{"formula": "intermetallic MgHfFe₂Pt₂", "sg": "Imm2", "xc": "MACE-MPA-0 (machine-learned potential)", "unit cell volume (12 atoms) [Å³]": 188.0}